Simulation summary

SrAu12 (I4/mmm); DFT-r2SCAN; nearest neighbours (Au–Au): 2.77 Å; nearest neighbours (Sr–Au): 3.29 Å
intermetallic Y2Ni3PtGa2 (No. 156); DFT-r2SCAN; nearest neighbours (Ni–Ga): 2.46 Å; nearest neighbours (Pt–Ga): 2.53 Å; nearest neighbours (Y–Ni): 2.71 Å
sodium lithium neptunium chloride Na2LiNpCl8 (No. 10); r²SCAN+U; nearest neighbours (Li–Cl): 2.30 Å; nearest neighbours (Np–Cl): 2.52 Å; nearest neighbours (Na–Cl): 2.66 Å
intermetallic W8Ru (No. 139); DFT-r2SCAN; nearest neighbours (W–W): 2.70 Å; nearest neighbours (W–Ru): 2.75 Å
intermetallic Zr2RhZn (No. 123); DFT-r2SCAN; nearest neighbours (Zr–Rh): 2.84 Å; nearest neighbours (Zr–Zn): 2.88 Å
Mn3PaSe6 (R3); DFT-r2SCAN; nearest neighbours (Mn–Se): 2.61 Å; nearest neighbours (Pa–Se): 2.78 Å
Fe2Rh5Ir2 (P-1); DFT-r2SCAN; nearest neighbours (Fe–Rh): 2.64 Å; nearest neighbours (Rh–Ir): 2.64 Å
Pa4PSe2S (P2/m); DFT-r2SCAN; nearest neighbours (Pa–S): 2.74 Å; nearest neighbours (Pa–P): 2.75 Å; nearest neighbours (Pa–Se): 2.92 Å
intermetallic NiSn6Bi (No. 12); DFT-r2SCAN; nearest neighbours (Ni–Sn): 2.52 Å; nearest neighbours (Sn–Sn): 2.94 Å; nearest neighbours (Sn–Bi): 3.05 Å
cesium rubidium platinum oxide CsRb2PtO4 (No. 71); DFT-r2SCAN; nearest neighbours (Pt–O): 1.89 Å; nearest neighbours (Rb–O): 2.85 Å; nearest neighbours (Cs–O): 3.17 Å
AuGe5Se4 (No. 139); DFT-r2SCAN; nearest neighbours (Au–Ge): 2.65 Å; nearest neighbours (Ge–Se): 2.73 Å
thallium cadmium uranium bromide Tl2CdUBr8 (No. 10); r²SCAN+U; nearest neighbours (Cd–Br): 2.56 Å; nearest neighbours (U–Br): 2.77 Å; nearest neighbours (Tl–Br): 3.25 Å
intermetallic Y3Mg3RhAu2 (No. 189); DFT-r2SCAN; nearest neighbours (Mg–Rh): 2.73 Å; nearest neighbours (Mg–Au): 2.89 Å; nearest neighbours (Y–Rh): 2.99 Å
intermetallic Ba2AuGa (No. 160); r²SCAN+rVV10; nearest neighbours (Au–Ga): 2.67 Å; nearest neighbours (Ba–Ga): 3.40 Å; nearest neighbours (Ba–Au): 3.41 Å
cesium rubidium vanadium oxide Cs2RbVO4 (No. 11); DFT-r2SCAN; nearest neighbours (V–O): 1.71 Å; nearest neighbours (Rb–O): 2.72 Å; nearest neighbours (Cs–O): 2.96 Å
silver platinum selenide AgPt2Se4 (No. 227); DFT-r2SCAN; nearest neighbours (Pt–Se): 2.54 Å; nearest neighbours (Ag–Se): 2.61 Å
intermetallic MnAl2 (No. 227); DFT-r2SCAN; nearest neighbours (Mn–Al): 2.48 Å
Sc2FeIn8 (P4/mmm); DFT-r2SCAN; nearest neighbours (Fe–In): 2.71 Å; nearest neighbours (In–In): 2.99 Å; nearest neighbours (Sc–In): 3.17 Å
lanthanum copper phosphide LaCu2P2 (No. 164); DFT-r2SCAN; nearest neighbours (Cu–P): 2.34 Å; nearest neighbours (La–P): 2.97 Å
radium manganese americium oxide RaMn2Am2O7 (No. 139); r²SCAN+U; nearest neighbours (Mn–O): 1.98 Å; nearest neighbours (Am–O): 2.29 Å; nearest neighbours (Ra–O): 2.79 Å
intermetallic Fe4Ni7Pt (No. 2); DFT-r2SCAN; nearest neighbours (Fe–Ni): 2.41 Å; nearest neighbours (Ni–Ni): 2.47 Å; nearest neighbours (Ni–Pt): 2.52 Å
PbNp(PO4)2 (R-3); DFT-r2SCAN; nearest neighbours (P–O): 1.51 Å; nearest neighbours (Np–O): 2.26 Å; nearest neighbours (Pb–O): 2.88 Å
CaMnFeAs2 (I-4m2); DFT-r2SCAN; nearest neighbours (Fe–As): 2.47 Å; nearest neighbours (Mn–As): 2.47 Å; nearest neighbours (Ca–As): 3.23 Å
intermetallic TaAl (No. 63); DFT-r2SCAN; nearest neighbours (Al–Al): 2.61 Å; nearest neighbours (Ta–Al): 2.72 Å
intermetallic La2PdAg (No. 11); DFT-r2SCAN; nearest neighbours (Ag–Ag): 2.96 Å; nearest neighbours (La–Pd): 3.07 Å
TiVGeC (No. 164); DFT-r2SCAN; nearest neighbours (V–C): 2.04 Å; nearest neighbours (Ti–C): 2.11 Å; nearest neighbours (V–Ge): 2.62 Å
AgPbBiBr6 (P-31c); r²SCAN+rVV10; nearest neighbours (Ag–Br): 2.84 Å; nearest neighbours (Bi–Br): 2.87 Å; nearest neighbours (Pb–Br): 3.02 Å
intermetallic CaPd2Sn (No. 59); DFT-r2SCAN; nearest neighbours (Pd–Sn): 2.71 Å; nearest neighbours (Ca–Pd): 2.95 Å
KBaEuWO6 (No. 216); DFT-r2SCAN; nearest neighbours (W–O): 1.92 Å; nearest neighbours (Eu–O): 2.29 Å; nearest neighbours (Ba–O): 2.98 Å; nearest neighbours (K–O): 2.98 Å
silver bismuth selenide Ag3BiSe3 (No. 161); r²SCAN+rVV10; nearest neighbours (Ag–Se): 2.58 Å; nearest neighbours (Bi–Se): 2.74 Å
K3NaTe2O8 (No. 164); DFT-r2SCAN; nearest neighbours (Te–O): 1.81 Å; nearest neighbours (Na–O): 2.37 Å; nearest neighbours (K–O): 2.51 Å